First-principles data

Co3Tc (P63/mmc) | DFT (r2SCAN) | magnetization M: 0.00 μ_B/atom
AlGeSe3 (R-3) | r2SCAN+D4 | magnetization M: 0.00 μ_B/atom
Mn3CuO8 (R-3m) | r2SCAN+U | magnetization M: 0.00 μ_B/atom
PdCo3 (P-6m2), FM spin arrangement | HSEsol | magnetization M: 1.45 μ_B/atom
CuY3 (Pnma) | DFT (r2SCAN) | magnetization M: 0.16 μ_B/atom
Ga2Sc5Te2 (Cmce) | DFT (r2SCAN) | magnetization M: 0.33 μ_B/atom
B2 CoAl (Pm-3m) | DFT (r2SCAN) | magnetization M: 0.00 μ_B/atom
Bi4Fe2O9 (C2) | r2SCAN+rVV10 | magnetization M: 0.00 μ_B/atom
NiCeC2 (Amm2) | DFT-PBE (remark: in its own antiferromagnetic order) | magnetization M: 0.00 μ_B/atom
Ni14CoMn (Amm2) | hybrid DFT (HSE06) | magnetization M: 1.07 μ_B/atom
CrYF6 (Fm-3m) | DFT (r2SCAN) | magnetization M: 0.38 μ_B/atom
Te4Se (P3121) | r2SCAN+rVV10 | magnetization M: 0.00 μ_B/atom
Ca3TeO6 (R-3) | r2SCAN+rVV10 | magnetization M: 0.00 μ_B/atom
AgFeMo2O8 (C2/c) | r2SCAN+U | magnetization M: 0.00 μ_B/atom
double perovskite InSr2SbO6 | DFT (r2SCAN) | magnetization M: 0.00 μ_B/atom
CoPO4 (Pna21) | r2SCAN+U | magnetization M: 0.00 μ_B/atom
RhFe5 (C2/m) | vdW-DF-C09 | magnetization M: 2.32 μ_B/atom
MoW2 (Cmcm) | DFT (r2SCAN) | magnetization M: 0.00 μ_B/atom
YCo12B6 (R-3m) | DFT (r2SCAN) | magnetization M: 0.51 μ_B/atom; vs observed: saturation moment per atom 0.342 μB (SrNi12B6 type, 4.2 K)
ScRe2 (P63/mmc) | DFT (r2SCAN) | magnetization M: 0.00 μ_B/atom
Bi2GeSe5 (P21/c) | r2SCAN+rVV10 | magnetization M: 0.00 μ_B/atom
KMn3FeO8 (Cm) | r2SCAN+U | magnetization M: 0.00 μ_B/atom
NpRbCl5 (C2/c) | r2SCAN+U | magnetization M: 0.00 μ_B/atom
SbHPOBr3F6 (Pnma) | r2SCAN+rVV10 | magnetization M: 0.00 μ_B/atom